Simulation summary

formula; space group; system; theory; remark; result
Ca2RhNbO6; P21/c, monoclinic; (010) surface, outermost layer 2 O, subsurface Ca, from the bulk band edges; DFT-r2SCAN; -; surface ionization potential (IP) 5.37 eV
calcium strontium orthosilicate; P21/m, monoclinic; (10-1) surface, outermost layer Ca, subsurface O, from the bulk band edges; DFT-HSE06; -; surface ionization potential (IP) 5.15 eV
Pb2Se5; P1, triclinic; (100) surface, outermost layer 2 Se, subsurface Se, from the bulk band edges; r²SCAN+rVV10; -; surface ionization potential (IP) 5.27 eV
Sc2PAs; R-3m, rhombohedral; (11-20) surface, film 3.8 angstroms in thickness; HISS; -; surface ionization potential (IP) 5.30 eV
BaAg2GeTe4; I222, orthorhombic; (100) surface; r²SCAN+rVV10; -; surface ionization potential (IP) 4.95 eV
Sr2CuCrO3S; P4/nmm, tetragonal; (100) surface, film 7.7 angstroms in thickness; r²SCAN+rVV10; -; surface ionization potential (IP) 3.47 eV
Ta3O7F; Cmmm, orthorhombic; (100) surface, outermost layer 2 O, subsurface Ta3O3F, from the bulk band edges; DFT-HSE06; -; surface ionization potential (IP) 8.49 eV
MgZnS2; P3m1, trigonal; (10-10) surface, outermost layer MgS, subsurface ZnS, from the bulk band edges; DFT-HSE06; -; surface ionization potential (IP) 6.43 eV
β-calcium tetraborate; -; (010) surface, outermost layer 2 O, subsurface CaB2, from the bulk band edges; DFT-r2SCAN; -; surface ionization potential (IP) 7.38 eV
alpha-gadolinium metaborate; -; (10-1) surface, outermost layer 2 O, subsurface B, from the bulk band edges; DFT-HSE06; -; surface ionization potential (IP) 7.90 eV
In2TeSe; P-6m2, hexagonal; (0001) surface, outermost layer Te, subsurface In, from the bulk band edges; DFT-HSE06; -; surface ionization potential (IP) 5.28 eV
Pr3AsS5Cl2; Cc, monoclinic; (010) surface, outermost layer 2 Cl, subsurface 3 Pr, As and 2 S, from the bulk band edges; DFT-r2SCAN; 4f levels left out; surface ionization potential (IP) 5.80 eV
Pb3S2Br2; -; thin (001)-oriented layer, slab thickness of about 8 Å, indexed in the ordered cell, Br atoms nearest the surface replaced with I; DFT-PBEsol; -; ionization potential (IP) 5.36 eV
Zn2Sn2SbAs3; C2, monoclinic; (001) surface, outermost layer half a layer of Sb, subsurface Zn, from the bulk band edges; DFT-HSE06; -; surface ionization potential (IP) 4.52 eV
RbSbBrF3; P-1; (1-10) surface, ending in F over Sb, from the bulk band edges; DFT-HSE06; -; surface ionization potential (IP) 6.74 eV
perovskite calcium ferrate(IV); Pnma, orthorhombic; (010) surface; DFT-r2SCAN; -; surface ionization potential (IP) 5.87 eV
InGaN2; I-42d, tetragonal; (001) surface, outermost layer half a layer of N, subsurface InGa, from the bulk band edges; DFT-r2SCAN; -; surface ionization potential (IP) 6.10 eV
CuIrSiS4; Imma; (101) surface, ending in Cu over 3 S, from the bulk band edges; DFT-HSE06; -; surface ionization potential (IP) 6.57 eV
Cs2Cr(SO4)2·6H2O; P21/c, monoclinic; (10-2) surface, outermost layer H, subsurface O, half a layer of H, half a layer of H, H and O, from the bulk band edges; r²SCAN+U; -; surface ionization potential (IP) 3.48 eV
Gd2SCl4; C2/c, monoclinic; (001) surface, film 6.8 angstroms in thickness; DFT-r2SCAN; -; surface ionization potential (IP) 5.83 eV
hexagonal YGaO3; P63cm, hexagonal; (11-20) surface; DFT-r2SCAN; -; surface ionization potential (IP) 6.08 eV
CoPt3O6; Cmmm, orthorhombic; (021) surface, outermost layer 2 O, subsurface O, from the bulk band edges; r²SCAN+U; -; surface ionization potential (IP) 5.62 eV
TlCrOsO6; P312, trigonal; (11-20) surface, film 10.2 angstroms in thickness; DFT-r2SCAN; -; surface ionization potential (IP) 6.09 eV
germanium monoxide; -; two-dimensional (2D) nanosheet; WC; -; ionization potential (IP) 5.57 eV